Free holes in Sb<sub>4</sub>Se<sub>3</sub>S<sub>3</sub> [Pmc2<sub>1</sub>, no. 26] was studied in r2SCAN with spin–orbit coupling (remark: The undoped crystal's own electrons and holes change the coefficient by 10 μV/K or more up to 10¹⁸ per cm³ at 900 K, and the second set's often at heavier doping and lower temperature too. Those values hang on the gap, and on giving electrons and holes the same relaxation time. r2SCAN usually makes a gap too narrow. HSE06 gives these bands a gap of 1.40 eV), where its maximum PF/τ at 300 K equals 10 ×10¹⁰ W/(m K² s), its maximum PF/τ at 600 K equals 19 ×10¹⁰ W/(m K² s) and its maximum PF/τ at 900 K equals 29 ×10¹⁰ W/(m K² s).